Formula	Symmetry	Functional	Result
intermetallic Y₃Re	Pnma	r²SCAN	largest atomic moment 0.02 μB; magnetisation 0.02 T; size of the spin polarisation at Fermi level 2 %
NiMnAl2O6	R3	r2SCAN+U	largest atomic moment 2.62 μB; lead of parallel spins over the best other order -48 meV per magnetic atom
infinite-layer SrCuO₂	P4/mmm	r2SCAN+rVV10	largest atomic moment 0.46 μB; magnetisation 0.00 T; lead of parallel spins over the best other order -29 meV per magnetic atom
TcO(SO₄)·H₂O	P1̄	r²SCAN	largest atomic moment 1.27 μB; magnetisation 0.00 T; size of the spin polarisation at Fermi level 0.0 %; lead of parallel spins over the best other order -8 meV per magnetic atom
As1 Cl1 Ni2 O4	I4₁/amd	r2SCAN+U	largest atomic moment 1.67 μB; magnetisation 0.00 T; lead of parallel spins over the best other order -17 meV per magnetic atom
rubidium potassium iron oxide (RbKFe₂O₄)	P2₁	r²SCAN	largest atomic moment 3.49 μB; magnetisation 0.00 T; lead of parallel spins over the best other order -457 meV per magnetic atom
Ca15CuS16	I4/mmm	r²SCAN	largest atomic moment 0.47 μB; magnetisation 0.00 T; lead of parallel spins over the best other order -2 meV per magnetic atom
cobalt manganese fluoride (CoMn₂F₆)	P2/m	r2SCAN+U	largest atomic moment 4.29 μB; magnetisation 0.72 T; lead of parallel spins over the best other order -14 meV per magnetic atom